We ran DFT-PBEsol on Bi2GdO4Cl (P4/mmm, no. 123) (-3% biaxial strain in the (001) plane) and found that its magnetization M is 0.9 μB per atom.